crystal & symmetry & functional & E_f [eV/atom] \\
\hline
monoclinic HfTe₃ & #11 & GGA-PBE & -0.61 \\